Calculated properties

Calculations on YAuSnS3 (space group Cmcm) with r2SCAN meta-GGA yield a ΔE_hull of 46 meV/atom, an E_coh of 4.44 eV atom⁻¹, a crystal density of 5.69 g/cm^3 and a ΔE_f with SOC of -1.155 eV atom⁻¹.

Calculations on Gd2Si2O7 (space group Pnma) with r2SCAN meta-GGA yield a ΔE_hull of 0.0 meV/atom, an E_coh of 6.83 eV atom⁻¹ and a crystal density of 5.51 g/cm^3. When Gd2Si2O7 (type E (orthorhombic), Pna21) is measured, the density is 5.51 g/cm³ (powder, X-ray density).

With r2SCAN+U, we obtain for SrNiRuO6 (space group C2) a ΔE_hull of 74 meV/atom and a crystal density of 4.90 g/cm^3.

With r2SCAN meta-GGA, we obtain for Cu2VO3(PO4) (space group Cm) a ΔE_hull of 8 meV/atom, an E_coh of 5.09 eV atom⁻¹ and a crystal density of 4.04 g/cm^3.

With r2SCAN+rVV10, we obtain for Cs3Pb2Cl7 (space group I4/mmm) a ΔE_hull of 25 meV/atom, an E_coh of 3.37 eV atom⁻¹, a crystal density of 3.97 g/cm^3 and a ΔE_f with SOC of -1.847 eV atom⁻¹.

Calculations on barbosalite (Fe3(PO4)2(OH)2) with r2SCAN+U yield a ΔE_hull of 0.0 meV/atom and a crystal density of 3.63 g/cm^3. Experiment gives it a density of 3.6 g/cm³ (barbosalite).

Calculations on Na2MnGeBr6 (space group R3) with r2SCAN+U+rVV10 yield a ΔE_hull of 39 meV/atom and a crystal density of 3.91 g/cm^3.

With r2SCAN meta-GGA, we obtain for K2Re3Se6 (space group C2/c) a ΔE_hull of 0.0 meV/atom, an E_coh of 4.39 eV atom⁻¹, a crystal density of 6.77 g/cm^3 and a ΔE_f with SOC of -0.781 eV atom⁻¹.

Calculations on MgZnTeSe (space group R3m) with r2SCAN+rVV10 yield a ΔE_hull of 38 meV/atom, an E_coh of 3.14 eV atom⁻¹, a crystal density of 4.51 g/cm^3 and a ΔE_f with SOC of -0.960 eV atom⁻¹.

With r2SCAN meta-GGA, we obtain for Ce2SbON (space group I-4m2) a ΔE_hull of 6 meV/atom, an E_coh of 5.85 eV atom⁻¹, a crystal density of 7.14 g/cm^3 and a ΔE_f with SOC of -2.237 eV atom⁻¹.

Calculations on Tl2PbHg2Se4 (space group C2/m) with r2SCAN+rVV10 yield a ΔE_hull of 52 meV/atom, an E_coh of 2.60 eV atom⁻¹, a crystal density of 8.58 g/cm^3 and a ΔE_f with SOC of -0.315 eV atom⁻¹.

Calculations on C15H14BrNO3 (space group P-1) with r2SCAN+rVV10 yield a ΔE_hull of 293 meV/atom, an E_coh of 4.93 eV atom⁻¹ and a crystal density of 1.75 g/cm^3.

With r2SCAN+U+rVV10, we obtain for CuGeO3 (space group C2/m) a ΔE_hull of 77 meV/atom and a crystal density of 5.47 g/cm^3. In the lab, CuGeO3 (Pmma) shows a density of 5.11 g/cm³.

With r2SCAN+rVV10, we obtain for KMgInI4 (space group P21/m) a ΔE_hull of 45 meV/atom, an E_coh of 2.71 eV atom⁻¹, a crystal density of 3.99 g/cm^3 and a ΔE_f with SOC of -1.094 eV atom⁻¹.

With r2SCAN meta-GGA, we obtain for NaSb(CO3)(SO4) (space group P21) a ΔE_hull of 54 meV/atom, an E_coh of 4.63 eV atom⁻¹, a crystal density of 2.76 g/cm^3 and a ΔE_f with SOC of -1.527 eV atom⁻¹.

Calculations on KBa4B3N6 (space group Im-3m) with r2SCAN meta-GGA yield a ΔE_hull of 0.0 meV/atom, an E_coh of 5.17 eV atom⁻¹ and a crystal density of 4.49 g/cm^3.

With r2SCAN+rVV10, we obtain for C16H10Br2F4N6O2 (space group P-1) a ΔE_hull of 302 meV/atom, an E_coh of 4.98 eV atom⁻¹ and a crystal density of 2.10 g/cm^3.

With r2SCAN meta-GGA, we obtain for Na2LiCeF8 (space group P2/m) a ΔE_hull of 56 meV/atom, an E_coh of 4.40 eV atom⁻¹ and a crystal density of 3.68 g/cm^3.

Calculations on Cs2PbThS4 (space group P2/m) with r2SCAN+rVV10 yield a ΔE_hull of 0.0 meV/atom, an E_coh of 4.56 eV atom⁻¹, a crystal density of 5.46 g/cm^3 and a ΔE_f with SOC of -1.609 eV atom⁻¹.

Calculations on BaMnO2Cl (space group Cmcm) with r2SCAN+U yield a ΔE_hull of 0.0 meV/atom and a crystal density of 4.17 g/cm^3.

Calculations on C12H16Br2N2Na2O7S2 (space group C2) with r2SCAN+rVV10 yield a ΔE_hull of 292 meV/atom, an E_coh of 4.42 eV atom⁻¹ and a crystal density of 2.01 g/cm^3.

Calculations on Tl3MoBr2Cl6 (space group P-1) with r2SCAN+U+rVV10 yield a ΔE_hull of 70 meV/atom, a crystal density of 5.40 g/cm^3 and a ΔE_f with SOC of -0.968 eV atom⁻¹.

Calculations on MnVO4 (space group Pc) with r2SCAN+U yield a ΔE_hull of 43 meV/atom and a crystal density of 4.66 g/cm^3.

Calculations on CsLiPuBr5 (space group C2/c) with r2SCAN+rVV10 yield a ΔE_hull of 61 meV/atom, an E_coh of 3.58 eV atom⁻¹, a crystal density of 4.41 g/cm^3 and a ΔE_f with SOC of -1.875 eV atom⁻¹.